According to DFT (r2SCAN), Rb2Cu2TiS4 (space group P4_2/mcm) (T = 600 K) has an a-axis phonon thermal conductivity κ_ph of 1.1 W/m-K, a lattice thermal conductivity along the b axis of 1.1 W/m-K and a lattice thermal conductivity along [001] of 0.67 W/m-K.
According to DFT (r2SCAN), D019 Mg3Sn (T = 300 K) (remark: metallic, and in good metals electrons carry most of the heat; the lattice part leaves out scattering by electrons, so may be too high) has a lattice thermal conductivity of 1.8 W/m-K, a lattice thermal conductivity without isotope scattering of 1.8 W/m-K, a lattice thermal conductivity at a crystallite size of 100 nm of 1.6 W/m-K, a lattice component of thermal diffusivity of 1.0 mm²/s, a volumetric heat capacity at constant volume of 1.77 MJ/(m³ K) and a heat-capacity-weighted relative anharmonic linewidth (% of phonon frequency) of 4.4.
At the r²SCAN+U+rVV10 level, CaMn3Cl8 (space group R-3m) (T = 300 K) shows an a-axis phonon thermal conductivity κ_ph of 3.1 W/m-K, a lattice thermal conductivity along the b axis of 3.1 W/m-K and a lattice thermal conductivity along [001] of 0.83 W/m-K.
According to r²SCAN+rVV10, CuSbTe2 (copper antimony ditelluride) (space group Pnma) (T = 300 K) has an a-axis phonon thermal conductivity κ_ph of 1.4 W/m-K, a lattice thermal conductivity along the b axis of 2.1 W/m-K and a lattice thermal conductivity along [001] of 0.85 W/m-K. Measurements on CuSbTe2 (phase not stated) find a thermal conductivity of 1.34 W/(m K).